First-principles data

tetragonal YPd8Ga4 (I4/mmm) was studied in r²SCAN, where its E_above_hull equals 58 meV/atom, its cohesive energy (E_coh) equals 4.41 eV per atom, its electronic DOS g(E_F) equals 0.42 per eV per atom, its unrenormalised electronic heat capacity coefficient equals 13.0 mJ/(mol K²) and its theoretical density equals 9.89 g/cm^3.
Within r²SCAN+rVV10, tetragonal La2YAs2 (P4/mbm) is found to have an E_above_hull of 24 meV/atom, a cohesive energy (E_coh) of 5.23 eV per atom, an electronic DOS g(E_F) of 0.76 per eV per atom, an unrenormalised electronic heat capacity coefficient of 8.95 mJ/(mol K²) and a theoretical density of 6.33 g/cm^3.
monoclinic AuGaSi (C2/m) was studied in r²SCAN, where its E_above_hull equals 125 meV/atom, its cohesive energy (E_coh) equals 3.66 eV per atom, its electronic DOS g(E_F) equals 0.29 per eV per atom, its unrenormalised electronic heat capacity coefficient equals 2.04 mJ/(mol K²), its theoretical density equals 8.97 g/cm^3 and its formation energy E_f calculated with spin–orbit coupling (SOC) equals -0.043 eV per atom.
Within r²SCAN, monoclinic Hf4V2Ga3C3 (C2/c) is found to have an E_above_hull of 31 meV/atom, a cohesive energy (E_coh) of 6.26 eV per atom, an electronic DOS g(E_F) of 0.37 per eV per atom, an unrenormalised electronic heat capacity coefficient of 10.6 mJ/(mol K²), a theoretical density of 10.12 g/cm^3 and a formation energy E_f calculated with spin–orbit coupling (SOC) of -0.744 eV per atom.
tetragonal Zr4CoZn (P4/mcc) was studied in r²SCAN, where its E_above_hull equals 46 meV/atom, its cohesive energy (E_coh) equals 4.99 eV per atom, its electronic DOS g(E_F) equals 1.31 per eV per atom, its unrenormalised electronic heat capacity coefficient equals 18.48 mJ/(mol K²) and its theoretical density equals 7.03 g/cm^3.
Within r²SCAN, Na3MnV2Se6 (C2/m) is found to have an E_above_hull of 1 meV/atom, a cohesive energy (E_coh) of 3.69 eV per atom, an electronic DOS g(E_F) of 0.27 per eV per atom, an unrenormalised electronic heat capacity coefficient of 7.6 mJ/(mol K²) and a theoretical density of 4.61 g/cm^3.
NpPd5Al2 (I4/mmm) was studied in r²SCAN, where its E_above_hull equals 0.0 meV/atom, its cohesive energy (E_coh) equals 4.86 eV per atom, its electronic DOS g(E_F) equals 0.30 per eV per atom, its unrenormalised electronic heat capacity coefficient equals 5.60 mJ/(mol K²), its theoretical density equals 10.58 g/cm^3 and its formation energy E_f calculated with spin–orbit coupling (SOC) equals -0.844 eV per atom. Experimentally, NpPd5Al2 (I4/mmm) has a Sommerfeld coefficient of 200 mJ/(mol K²).
Within r²SCAN, tetragonal Pt2RhGe (P4/mmm) is found to have an E_above_hull of 102 meV/atom, a cohesive energy (E_coh) of 5.45 eV per atom, an electronic DOS g(E_F) of 0.57 per eV per atom, an unrenormalised electronic heat capacity coefficient of 5.40 mJ/(mol K²), a theoretical density of 16.01 g/cm^3 and a formation energy E_f calculated with spin–orbit coupling (SOC) of -0.259 eV per atom.
Within r²SCAN, orthorhombic Co2Rh3Pt3 (Pmmm) is found to have an E_above_hull of 11 meV/atom, a cohesive energy (E_coh) of 5.43 eV per atom, an electronic DOS g(E_F) of 0.85 per eV per atom, an unrenormalised electronic heat capacity coefficient of 16.00 mJ/(mol K²), a theoretical density of 15.14 g/cm^3 and a formation energy E_f calculated with spin–orbit coupling (SOC) of -0.078 eV per atom.
Within r²SCAN, cubic Hf2Ru6C (Fm-3m) is found to have an E_above_hull of 66 meV/atom, a cohesive energy (E_coh) of 6.82 eV per atom, an electronic DOS g(E_F) of 0.71 per eV per atom, an unrenormalised electronic heat capacity coefficient of 15.12 mJ/(mol K²), a theoretical density of 12.82 g/cm^3 and a formation energy E_f calculated with spin–orbit coupling (SOC) of -0.368 eV per atom.
Within r²SCAN, orthorhombic HfCr6Ge6 (Amm2) is found to have an E_above_hull of 14 meV/atom, a cohesive energy (E_coh) of 4.01 eV per atom, an electronic DOS g(E_F) of 0.49 per eV per atom, an unrenormalised electronic heat capacity coefficient of 14.9 mJ/(mol K²), a theoretical density of 7.92 g/cm^3 and a formation energy E_f calculated with spin–orbit coupling (SOC) of -0.115 eV per atom.
Sc2IrPd (P4/mmm) was studied in r²SCAN, where its E_above_hull equals 12 meV/atom, its cohesive energy (E_coh) equals 5.85 eV per atom, its electronic DOS g(E_F) equals 0.40 per eV per atom, its unrenormalised electronic heat capacity coefficient equals 3.76 mJ/(mol K²), its theoretical density equals 9.41 g/cm^3 and its formation energy E_f calculated with spin–orbit coupling (SOC) equals -1.017 eV per atom.
Ba8Au5 (C2/m) was studied in r²SCAN, where its E_above_hull equals 16 meV/atom, its cohesive energy (E_coh) equals 3.19 eV per atom, its electronic DOS g(E_F) equals 0.80 per eV per atom, its unrenormalised electronic heat capacity coefficient equals 24.6 mJ/(mol K²), its theoretical density equals 5.80 g/cm^3 and its formation energy E_f calculated with spin–orbit coupling (SOC) equals -0.613 eV per atom.
cubic BaSrMgIn (F-43m) was studied in r²SCAN, where its E_above_hull equals 57 meV/atom, its cohesive energy (E_coh) equals 2.29 eV per atom, its electronic DOS g(E_F) equals 0.87 per eV per atom, its unrenormalised electronic heat capacity coefficient equals 8.24 mJ/(mol K²) and its theoretical density equals 4.06 g/cm^3.
Within r²SCAN, tetragonal Pd4Au4Zn (I4/mmm) is found to have an E_above_hull of 48 meV/atom, a cohesive energy (E_coh) of 3.70 eV per atom, an electronic DOS g(E_F) of 0.34 per eV per atom, an unrenormalised electronic heat capacity coefficient of 7.29 mJ/(mol K²), a theoretical density of 14.86 g/cm^3 and a formation energy E_f calculated with spin–orbit coupling (SOC) of -0.200 eV per atom.
Within r²SCAN+rVV10, rhombohedral CeAg3Cl8 (R-3m) is found to have an E_above_hull of 43 meV/atom, a cohesive energy (E_coh) of 3.33 eV per atom, an electronic DOS g(E_F) of 0.61 per eV per atom, an unrenormalised electronic heat capacity coefficient of 17.4 mJ/(mol K²) and a theoretical density of 4.10 g/cm^3.
tetragonal RuRh2Ga3 (P4/mmm) was studied in r²SCAN, where its E_above_hull equals 12 meV/atom, its cohesive energy (E_coh) equals 4.91 eV per atom, its electronic DOS g(E_F) equals 0.27 per eV per atom, its unrenormalised electronic heat capacity coefficient equals 3.78 mJ/(mol K²) and its theoretical density equals 10.59 g/cm^3.
orthorhombic NiZrSnS3 (Cmcm) was studied in r²SCAN+rVV10, where its E_above_hull equals 75 meV/atom, its cohesive energy (E_coh) equals 4.99 eV per atom, its electronic DOS g(E_F) equals 0.06 per eV per atom, its unrenormalised electronic heat capacity coefficient equals 0.90 mJ/(mol K²), its theoretical density equals 5.19 g/cm^3 and its formation energy E_f calculated with spin–orbit coupling (SOC) equals -1.052 eV per atom.
Sr2IrZn6 (P-3m1) was studied in r²SCAN, where its E_above_hull equals 71 meV/atom, its cohesive energy (E_coh) equals 2.42 eV per atom, its electronic DOS g(E_F) equals 0.40 per eV per atom, its unrenormalised electronic heat capacity coefficient equals 8.55 mJ/(mol K²), its theoretical density equals 7.20 g/cm^3 and its formation energy E_f calculated with spin–orbit coupling (SOC) equals -0.248 eV per atom.
Within r²SCAN, monoclinic Ti6C5 (C2/m) is found to have an E_above_hull of 0.0 meV/atom, a cohesive energy (E_coh) of 7.00 eV per atom, an electronic DOS g(E_F) of 0.27 per eV per atom, an unrenormalised electronic heat capacity coefficient of 6.9 mJ/(mol K²) and a theoretical density of 4.72 g/cm^3.
inverse Heusler Mn2CoSi (F-43m) was studied in r²SCAN, where its E_above_hull equals 71 meV/atom, its cohesive energy (E_coh) equals 4.28 eV per atom, its electronic DOS g(E_F) equals 0.46 per eV per atom, its unrenormalised electronic heat capacity coefficient equals 4.32 mJ/(mol K²) and its theoretical density equals 7.30 g/cm^3.
Within r²SCAN, Y6SnSe3S2 (C2/m) is found to have an E_above_hull of 44 meV/atom, a cohesive energy (E_coh) of 5.36 eV per atom, an electronic DOS g(E_F) of 0.33 per eV per atom, an unrenormalised electronic heat capacity coefficient of 9.4 mJ/(mol K²), a theoretical density of 5.46 g/cm^3 and a formation energy E_f calculated with spin–orbit coupling (SOC) of -1.900 eV per atom.
Mn3Pd12In (P4/mmm) was studied in r²SCAN, where its E_above_hull equals 12 meV/atom, its cohesive energy (E_coh) equals 4.22 eV per atom, its electronic DOS g(E_F) equals 0.83 per eV per atom, its unrenormalised electronic heat capacity coefficient equals 31.4 mJ/(mol K²) and its theoretical density equals 10.68 g/cm^3.
rhombohedral Tb2PtAl6Si4 (R-3m) was studied in r²SCAN (remark: 4f levels left out), where its E_above_hull equals 0.0 meV/atom, its electronic DOS g(E_F) equals 0.21 per eV per atom, its unrenormalised electronic heat capacity coefficient equals 6.5 mJ/(mol K²), its theoretical density equals 5.16 g/cm^3 and its formation energy E_f calculated with spin–orbit coupling (SOC) equals -0.580 eV per atom.